Computed values

C$_{4}$H$_{12}$F$_{3}$FeN$_{2}$O$_{4}$S (P$\bar{1}$, #2) | r2SCAN+rVV10 | electron density of states mass: 13 m_e | effective density of conduction states at 300 K: 1.2e+21 per cm³ | distance to the next conduction band of its spin: 0.27 eV | distance to the conduction bottom of the other spin: 0.11 eV | hole density of states mass: 14 m_e | effective density of valence states at 300 K: 1.3e+21 per cm³